Computed values

Q: What does r²SCAN give for BaMg$_{2}$Au$_{2}$Sn$_{2}$ (space group R$\bar{3}$m)?
A: The mean imaginary dielectric constant ε₂ due to interband transitions at wavelengths of 800 to 2500 nm is 12.

Task: estimate the HSE06 result for Na$_{3}$Pa$_{3}$UN$_{8}$ (space group R$\bar{3}$m).
Answer: calculated minimum direct energy gap 3.25 eV, calculated band gap including spin-orbit coupling 2.68 eV and calculated minimum direct band gap with spin-orbit coupling 2.71 eV

Q: What does r2SCAN+rVV10 give for Ir$_{2}$AlGe$_{2}$ (space group P3m1)?
A: The blueshift of the highest-frequency Raman-active mode under 1% linear compression is 20.1 1/cm.

Task: estimate the r2SCAN+DMFT at 600 K with a fixed double counting, paramagnetic result for Zr$_{3}$Ti$_{2}$Si$_{3}$ (space group P6$_{3}$/mcm).
Answer: DMFT gap in the paramagnetic phase 0.0 eV, DFT+DMFT mass enhancement factor 1.14, largest instantaneous local magnetic moment along one axis from DMFT 1.61 μ_B and maximum single-axis long-lived local moment of the paramagnetic phase from DMFT 0.17 μ_B

Task: estimate the r2SCAN+rVV10 result for Ba3OSeS (space group P2_1/m).
Answer: sulfur electric field gradient (V$_{zz}$) 1.34 ×10²¹ V/m², asymmetry parameter of the electric field gradient at S 0.39, S NQCC (absolute value) 2.25 MHz and highest NQR transition frequency for S 1.15 MHz

Q: What does r2SCAN+U give for Cs$_{2}$VF$_{6}$ (space group Cmcm)?
A: The vanadium electric field gradient (V$_{zz}$) is 8.95 ×10²¹ V/m², the asymmetry parameter of the electric field gradient at V is 0.05, the V NQCC (absolute value) is 11.2 MHz and the highest NQR transition frequency for V is 2.41 MHz.

Q: What does r²SCAN give for AuInS (space group P21/c)?
A: The Fröhlich electron-phonon coupling parameter for holes is 0.515, the hole-polaron binding energy E$_{b}$ is 12 meV, the hole polaron effective mass is 0.44 mₑ and the effective LO phonon energy ħω_LO is 25 meV.

Q: What does r2SCAN+rVV10 shifted to the HSE06 gap give for C$_{12}$H$_{12}$N$_{4}$O$_{4}$Zn (space group P$\bar{1}$)?
A: The 589 nm refractive index for polarization 40° off the c-axis is 1.66, the refractive index at 589 nm in a direction 33° from the a axis is 1.72 and the n (λ = 589 nm, E at 47° to b) is 1.83.

Q: What does r²SCAN give for La$_{3}$PN$_{5}$ (space group I4/mcm)?
A: The La 5d partial density of states at the Fermi level per eV per La atom is 0.083, the La 4f partial density of states at the Fermi level per eV per La atom is 0.053, the P 3p partial density of states at the Fermi level per eV per P atom is 0.003 and the N 2p partial density of states at the Fermi level per eV per N atom is 0.47.

Task: estimate the r2SCAN shifted to the HSE06 gap + spin-orbit coupling result for LiBiSe$_{2}$ (space group R$\bar{3}$m).
Answer: calculated E$_{onset}$ − E$_{g}$ 0.13 eV, photon energy at which the direct absorption coefficient reaches 10 μm⁻¹ 1.72 eV, 589 nm absorption coefficient due to k-conserving transitions 19 per μm and ideal PCE at 0.5 μm absorber thickness (direct transitions only) 25.4 %

Task: estimate the r²SCAN result for Cr$_{3}$NiAs$_{4}$ (space group P2/m).
Answer: mean Cr Bader volume 11.0 Å^3, mean Ni Bader volume 11.5 Å^3 and mean As Bader volume 21.3 Å^3

Q: What does r²SCAN give for the (110) surface of K2HgO2 (space group I4/mmm) (ending in K2HgO2 over K2HgO2)?
A: The mean tensile surface stress (τ$_{11}$ + τ$_{22}$)/2 is 0.5 N/m.

Task: estimate the r2SCAN+rVV10 result for cubic PbSe(110) on top of cubic Bi$_{4}$Si$_{3}$O$_{12}$(110).
Answer: work of interfacial separation 0.55 J/m², d$_{min}$ (film–substrate) 2.39 Å and interface dipole 0.06 eV

Q: What does HSE06 give for Zr4PdZn (space group P4/mmm)?
A: The enthalpy of formation is -0.4 eV/atom.

Q: What does HSE06 give for Li4GaCr3O8 (space group P2/m)?
A: The calculated band gap E$_{g}$ is 5.1 eV.

Q: What does PET-OMat-S (machine-learned potential) give for Nb2V4N3 (space group C2)?
A: The volume is 12 Å³/atom.

Task: estimate the HSE06 result for a Hf–Hf defect pair (Hf$_{\mathrm{Ga}}$–Hf$_{\mathrm{Ga}}$) in beta-Ga$_{2}$O$_{3}$ (space group C2/m).
Answer: E$_{bind}$ ((Hf$_{\mathrm{Ga}}$–Hf$_{\mathrm{Ga}}$)$^{2+}$ from Hf$_{\mathrm{Ga}}^{+}$ + Hf$_{\mathrm{Ga}}^{+}$, energy cost of separating the pair) -0.32 eV

Task: estimate the r²SCAN result for Ba$_{2}$HoTaO$_{6}$ (space group I4/m).
Answer: volume 15 Å³/atom

Q: What does r²SCAN give for Lu$_{5}$Y$_{3}$O$_{12}$ (space group I2$_{1}$2$_{1}$2$_{1}$)?
A: The elastic tensor component C$_{44}$ is 80.2 GPa, the elastic tensor component C$_{55}$ is 80.8 GPa and the elastic tensor component C$_{66}$ is 79.6 GPa.

Task: estimate the r²SCAN result for W (space group Pm-3n).
Answer: crystallographic density D$_{x}$ 18.92 g cm⁻³, E$_{hull}$ (compound itself excluded from the hull) 111 meV per atom, cohesive energy (E$_{coh}$) 7.86 eV/atom and total DOS at the Fermi energy 0.30 per eV per atom
As measured, W (Pm-3n) has a density of 19.1 g/cm³ (β (A15, Cr3Si type), pycnometric). As measured, W (bcc, Im-3m) has a cohesive energy of 200 kcal/mol.

Task: estimate the r²SCAN result for ScAuZn$_{4}$ (space group P6/mmm).
Answer: calculated band gap E$_{g}$ 0.0 eV

Q: What does r2SCAN+rVV10 give for ZnIn$_{2}$F$_{4}$ (space group P2$_{1}$/m)?
A: The linear pressure coefficient of E$_{g}$ is -386 meV/GPa, the calculated band gap volume deformation potential is 7.52 eV, the calculated V(∂E$_{g}$^dir/∂V) is 6.32 eV and the bulk modulus (K) is 19.5 GPa.

Task: estimate the r2SCAN+rVV10 result for C2H6Cd (space group P21/c).
Answer: avg. Bader charge (Cd) 0.78 e, avg. Bader charge (C) -0.38 e and avg. Bader charge (H) 0.00 e

Q: What does HSE06 give for Al$_{5}$C$_{3}$N (space group P6$_{3}$/mmc)?
A: The net magnetization is 0.0 μB per atom.